compound & space group & method & remark & result \\
\hline
Y$_3$Ru$_2$In & Cmcm, no. 63 & rev-vdW-DF2 & - & conventional cell volume 513.6 Å³; number of formula units Z 4; volume per atom 21.40 Å³ \\
P$_3$S$_3$O$_2$ & I4/mmm, no. 139 & rev-vdW-DF2 & - & conventional cell volume 462.3 Å³; number of formula units Z 4 \\
ZnCo$_4$S$_8$ & F$\bar{4}$3m, no. 216 & r2SCAN meta-GGA & - & conventional cell volume (52 atoms) 850.7 Å³; volume per atom 16.36 Å³ \\
KBiO$_2$ & C2/c, no. 15 & PET-MAD-S 1.6 (machine-learned potential) & - & conventional cell volume 306.3 Å³; number of formula units Z 4 \\
Ag$_3$Cu$_3$Al$_2$ & R$\bar{3}$m, no. 166 & SevenNet-l3i5 (machine-learned potential) & - & conventional cell volume (hexagonal axes, 24 atoms) 359.3 Å³; volume per atom 14.97 Å³ \\
HfTi2Mg & P4/mmm & r2SCAN meta-GGA & - & conventional cell volume 76.70 Å³; number of atoms in the cell 4 \\
ZnGeCl6 & C2 & rev-vdW-DF2 & - & conventional cell volume (Z = 2) 371.5 Å³ \\
rutile hafnium oxide & - & r2SCAN+U & - & conventional cell volume 75.36 Å³; number of formula units Z 2; volume per atom 12.56 Å³ \\
PbCl2-type ThS2 & Pnma & rVV10 & - & conventional cell volume 278.3 Å³; number of atoms in the cell 12 \\
BaMgMoF$_7$ & P2$_1$/c, no. 14 & r2SCAN+U & - & conventional cell volume (40 atoms) 550.4 Å³ \\
CuBO$_2$ & Cc, no. 9 & HSE06 hybrid DFT & - & conventional cell volume 205.4 Å³; number of atoms in the cell 16 \\
copper germanium selenide & Cc, no. 9 & DFT (PBE) & - & conventional cell volume 536.2 Å³; number of atoms in the cell 24 \\
MoRu2Al & P4/mmm & PET-OMAD-S (machine-learned potential) & - & conventional cell volume 54.93 Å³; number of formula units Z 1 \\
Cs$_2$AuCdO & P2$_1$/m, no. 11 & SevenNet-0 (machine-learned potential) & doubtful: it relaxed to a cell whose proportions differ from the given one's by over 8% & conventional cell volume 323.9 Å³; number of atoms in the cell 10 \\
B2NAs & P-3m1 & rVV10 & - & conventional cell volume (8 atoms) 95.42 Å³; volume per atom 11.93 Å³ \\
Ba8La6H32Se & R-3 & r2SCAN+rVV10 & - & conventional cell volume (hexagonal axes) 2240 Å³; number of atoms in the cell 141 \\